CrCoB2 (space group I-4m2) | PBE | conventional cell volume (Z = 4) 129.1 Å³
VPd (space group P4/mmm) | r²SCAN | conventional cell volume (Z = 1) 28.96 Å³
CdI2 (space group P-3m1) | HSE06+D3 | conventional cell volume (Z = 8) 893.7 Å³
Mg2GeO4 (space group P-3m1) | rigid-ion Morse (force field) | conventional cell volume 159.6 Å³ | number of atoms in the cell 14
Ge2SSe2Te (space group P3m1) | LDA | conventional cell volume 129.9 Å³ | number of formula units Z 1
Hg4SSe2Te (space group Pmm2) | r²SCAN | conventional cell volume 239.8 Å³ | number of atoms in the cell 8 | volume per atom 29.97 Å³
ordered Sn0.75Ge0.25O (space group P4mm) | r²SCAN | conventional cell volume (8 atoms) 135.4 Å³
Y4S (space group R-3m) | PBEsol | conventional cell volume (hexagonal axes) 416.7 Å³ | number of formula units Z 3 | volume per atom 27.78 Å³
Sc4UN5 (space group I4/mmm) | r²SCAN | conventional cell volume (Z = 2) 242.6 Å³
Rb2ZnGeSe4 (space group I-42m) | r²SCAN | conventional cell volume (16 atoms) 455.8 Å³ | volume per atom 28.49 Å³
BeHg2ZnTe4 (space group R3m) | PBEsol | conventional cell volume (hexagonal axes, Z = 3) 710.8 Å³
Zr2CoNiGe2 (space group P-4m2) | SevenNet-0 (machine-learned potential) | conventional cell volume 95.46 Å³ | number of atoms in the cell 6
PbHo2O2 (space group I4/mmm) | HSE06 | conventional cell volume (Z = 2) 203.0 Å³
K3Tl2InO6 (space group C2/m) | r²SCAN | conventional cell volume (Z = 2) 367.1 Å³
Bi3AsSe3O4 (space group Amm2) | PBEsol | conventional cell volume (Z = 2) 414.3 Å³
tetragonal Ru2Ge3 | PET-MAD-S 1.6 (machine-learned potential) | conventional cell volume (Z = 4) 306.4 Å³
ordered HgSe0.25Te0.75 (space group P3m1) | RPBE | conventional cell volume 301.6 Å³ | number of atoms in the cell 8 | volume per atom 37.70 Å³
ScMgRuPd (space group P4mm) | r²SCAN | conventional cell volume 64.64 Å³ | number of atoms in the cell 4 | volume per atom 16.16 Å³
YTaC2 (space group R-3m) | r²SCAN | conventional cell volume (hexagonal axes, Z = 3) 157.8 Å³
Ca2AuGa3 (space group Cm) | PBEsol | conventional cell volume (12 atoms) 247.4 Å³
Li2PbTeO6 (space group R3) | r2SCAN+rVV10 | conventional cell volume (hexagonal axes) 323.7 Å³ | number of atoms in the cell 30
wurtzite Si0.5Ge0.5 | PET-OMAD-S (machine-learned potential) | conventional cell volume (4 atoms) 84.76 Å³
HfSnS4 (space group P-421m) | r²SCAN | conventional cell volume (Z = 2) 274.6 Å³ | volume per atom 22.88 Å³
Eu2Au4ZnGaIn2 (space group C222) | MACE-MPA-0 (machine-learned potential) | conventional cell volume 464.8 Å³ | number of formula units Z 2
LaNi2AsN (space group Cmcm) | PET-OMat-S (machine-learned potential) | conventional cell volume 295.0 Å³ | number of atoms in the cell 20 | volume per atom 14.75 Å³
In3Al3AsP5 (space group Cm) | r²SCAN | conventional cell volume (Z = 2) 560.4 Å³
ZrTaC2 (space group R-3m) | PBEsol | conventional cell volume (hexagonal axes) 141.2 Å³ | number of atoms in the cell 12
LiIr2CuO6 (space group R3) | PBEsol | conventional cell volume (hexagonal axes, 30 atoms) 300.3 Å³
Ti2Ta (space group P3m1) | LDA | conventional cell volume 196.2 Å³ | number of formula units Z 4 | volume per atom 16.35 Å³
NdCo9Si4 (space group I4/mcm) | r²SCAN | conventional cell volume 684.9 Å³ | number of formula units Z 4 | volume per atom 12.23 Å³
Ca3Ga2N4 (space group C2/c) | HSE06 | conventional cell volume (Z = 4) 491.4 Å³
W6Nb5MoPt4 (space group I-42m) | PBEsol | conventional cell volume 509.3 Å³ | number of atoms in the cell 32 | volume per atom 15.92 Å³